| formula | space group | method | largest lasting moment of a d shell in the paramagnet [μB] | largest instantaneous moment of a d shell [μB] | mass enhancement of the quasiparticles |
|---|---|---|---|---|---|
| Fe3S4V2 | Cm, no. 8 | PBEsol+DMFT | 1.383 | 2.146 | 2.125 |